Simulation summary

Within HSE, a Pb_Bi center in monoclinic bismuth scandate is found to have a transition level above valence band (+1/-1) of 1.23 eV and a transition level below conduction band (+1/-1) of 2.66 eV.